Q: What does HSE give for Si0.95Sc0.05O1.747N0.152 glass (remark: a learned potential made the glass)?
A: The computed electronic band gap taking tail states into account is 4.436 eV.